Crystal; Space group; Case; Method; Peak figure of merit with electrons at 600 K for the lattice scaled from 300 K
Sn4TeS3; Pm, monoclinic; -; derived from AMSET without the carriers' screening of phonons (r²SCAN's bands fitted to HSE06's, with spin-orbit coupling), and from the phonons' Boltzmann equation (r²SCAN+rVV10); 0.941
Mg3SbAs; P3m1, trigonal; temperature: 300; derived from AMSET without the carriers' screening of phonons (r²SCAN's bands fitted to HSE06's, with spin-orbit coupling), and from the phonons' Boltzmann equation (r²SCAN+rVV10); 1.30